Calculated properties

compound  symmetry  case  functional  remark  result
BiTeSe  C2/m, No. 12  mobile electrons  r2SCAN + SOC  The undoped crystal's own electrons and holes change the coefficient by 10 μV/K or more up to 10¹⁸ per cm³ at 300 K, up to 10¹⁹ at 600 K and up to 10²⁰ at 900 K, and the second set's often at heavier doping and lower temperature too. Those values hang on the gap, and on giving electrons and holes the same relaxation time. r2SCAN usually makes a gap too narrow. HSE06 gives these bands a gap of 0.33 eV  absolute Seebeck coefficient S(T = 300 K) at doping level N = 1e+18 cm⁻³ -444 μV/K; absolute Seebeck coefficient S(T = 300 K) at doping level N = 1e+19 cm⁻³ -275 μV/K; absolute Seebeck coefficient S(T = 300 K) at doping level N = 1e+20 cm⁻³ -148 μV/K; absolute Seebeck coefficient S(T = 300 K) at doping level N = 1e+21 cm⁻³ -46 μV/K
(10-11)-oriented Co3Ge2 surface  R-3m, No. 166  film thickness 4.2 Å  PBEsol+DMFT  -  largest paramagnetic-state d-shell local moment at long times 0.944 Bohr magnetons; largest equal-time local magnetic moment of any d shell 1.618 Bohr magnetons; quasiparticle mass enhancement 1/Z 2.285
BaCu2P4  Fddd  -  DFT-r2SCAN  -  real part of the dielectric constant at a wavelength of 633 nm 16; imaginary relative permittivity (2nk) at 633 nm 9.7
ZnGa4ON4  R3m, No. 160  -  DD-RSH-CAM with spin-orbit coupling  -  calculated Eg 2.95 eV
Ni2IrGa  P4/mmm, No. 123  -  DFT-r2SCAN  -  calculated band gap with SOC 0.00 eV
La3TaO7  P-1, No. 2  300 K  DFT-r2SCAN  -  phononic part of the thermal conductivity 3.6 W/(m K); isotopically pure κph 3.6 W/(m K); lattice contribution to the thermal conductivity with 100 nm grains 2.7 W/(m K); lattice component of thermal diffusivity 1.6 mm²/s; volumetric heat capacity at constant volume 2.23 MJ/(m³ K); heat-capacity-weighted anharmonic linewidth (% of frequency) 3.1
LaMoO4  Cmcm  -  r2SCAN+U  -  ∂Eg/∂p -18.1 meV/GPa; calculated bandgap volume deformation potential αV 1.50 eV; calculated direct band gap deformation potential ∂Eg,dir/∂ln V 1.54 eV; logarithmic derivative of the magnetic moment with respect to volume 0.17; B 82.7 GPa
Zr3Sn2  P4/mbm, No. 127  -  DFT-r2SCAN  -  electronic density of states N(EF) with SO coupling 0.79 per eV per atom
Sc3HfZn8  P3m1  -  DFT-r2SCAN  -  electronic DOS at the Fermi energy 0.59 per eV per atom
(0 1 0)-oriented Co2P2O7 surface  P21/c, No. 14  film thickness 9.7 Å  r2SCAN+rVV10  not the ground state  E_vac − E_CBM 4.67 eV
Ba5LaSe6  C2/m  -  r2SCAN+rVV10  -  first-neighbor distance r(La–Se) 3.09 Å; first-neighbor distance r(Ba–Se) 3.24 Å
NaRuBi2O6  R3, No. 146  -  SevenNet-l3i5 (machine-learned potential)  -  elastic stiffness coefficient c44 28.87 GPa; Poisson's ratio (Voigt–Reuss–Hill average) 0.308; polycrystalline longitudinal sound velocity 3.654 km s⁻¹; shear sound speed (polycrystalline) 1.926 km s⁻¹; Debye temperature (elastic) 263.9 K